Simulation summary

We ran r2SCAN meta-GGA on Ga2GeSe in No. 122 and found that its density is 5.08 g/cm³, its energy above competing phases is -8 meV/atom and its cohesive energy is 3.37 eV/atom.